First-principles data

Calculations on monoclinic AgAuO$_{3}$ [C2] with r2SCAN+rVV10 yield an elastic shear modulus of 42 GPa and an elastic modulus (E) of 112 GPa.
Calculations on monoclinic Si$_{4}$H$_{8}$N$_{2}$S$_{2}$ [C2/c] (-2% biaxial strain in the (100) plane) with HSE06 yield a theoretical E$_{g}$^dir of 4.837 eV.
With r2SCAN, we obtain for trigonal V$_{2}$Mn$_{4}$Al$_{3}$ [P$\bar{3}$m1] a largest atomic magnetic moment of 3.28 μ_B, a J$_{s}$ of 0.00 T and an unsigned degree of spin polarisation at E$_{F}$ of 0.00 %.
With r2SCAN, we obtain for Hf3Zn2Al3 [Cmcm] a N(E$_{F}$) with SOC of 0.37 per eV per atom and an atomization energy per atom with SOC of 4.37 eV per atom.
Calculations on Y3Pd2Zn [P4/mmm] with r2SCAN+SOC yield an electronic DOS in a window of about ±0.2 eV centered on the Fermi energy of 0.606 states/eV per atom.
Calculations on trigonal CsCuIF [P3m1] with r2SCAN+rVV10 yield an energy above the hull (EAH) of 103 meV per atom, an energy of cohesion of 3.35 eV per atom, a crystal density of 5.02 g cm⁻³ and an energy of formation including the spin-orbit interaction of -1.527 eV per atom.
With r2SCAN, we obtain for trigonal TlNpNbO$_{6}$ [P$\bar{3}$1c] a magnetic moment per atom of 0.11 μB/atom.
With r2SCAN, we obtain for monoclinic SrRuSn$_{2}$ [P2$_{1}$/m] an average imaginary part of the interband relative permittivity (800–2500 nm) of 24.
Calculations on orthorhombic Li$_{2}$SrUCl$_{8}$ [Cmmm] with r2SCAN+U yield an average volume per atom of 27.7 Å³ per atom.
With r2SCAN, we obtain for MgZnTi2O6 [R3] an avg. Bader charge (Mg) of 1.77 e, an avg. Bader charge (Zn) of 1.39 e, an avg. Bader charge (Ti) of 2.32 e and an avg. Bader charge (O) of -1.30 e.
Calculations on monoclinic V$_{3}$O$_{5}$F [P2$_{1}$] with r2SCAN+U yield a bulk modulus B$_{0}$ of 196 GPa.
With r2SCAN, we obtain for tetragonal TiNb$_{2}$B$_{2}$ [P4/mbm] a Ti 3d partial density of states at the Fermi level per eV per Ti atom of 1.16, a Nb 4d partial density of states at the Fermi level per eV per Nb atom of 0.77 and a B 2p partial density of states at the Fermi level per eV per B atom of 0.12.
Calculations on HfTi2IrAu2Al3 [Amm2] with PBEsol (remark: without LO-TO splitting) yield a highest optical phonon frequency at Γ of 391 cm-1.
Calculations on MnP-type PdGe [Pnma] with LDA yield an elastic shear modulus of 57 GPa and an elastic modulus (E) of 151 GPa.
Calculations on orthorhombic Rb$_{2}$GeClI$_{2}$Br [Immm] with PET-MAD-S 1.6 (machine-learned potential) yield an elastic Debye temperature θ$_{D}$ of 139.6 K.
With r2SCAN shifted to the HSE06 gap, we obtain for tetragonal FrAgF$_{3}$ [I4/mcm] a refractive index perpendicular to the c axis at 589 nm of 2.13 and a real part of the refractive index for E ∥ c at 589 nm of 3.52.